formula & method & result \\
\hline
infinite-layer CaCuO2 & r2SCAN meta-GGA & mean-field ordering temperature 372 K; Weiss constant θ -342 K; magnon energy bandwidth 567 meV; speed of the fastest magnons 150 km s⁻¹; lowest magnon velocity 34 km s⁻¹ \\
4H-BaRhO3 & r2SCAN meta-GGA & mean-field ordering temperature 540 K; Weiss constant θ 540 K; magnon energy bandwidth 730 meV \\